Simulation summary

HSE06 (with r2SCAN's spin-orbit coupling added) run on RbKBr6 (P2/m, No. 10), gap: HSE06, wavelength: 589, thickness: 500 finished: calculated E_gap with SO coupling = 3.18 eV, calculated Eg^dir − Eg (with SOC) = 0.11 eV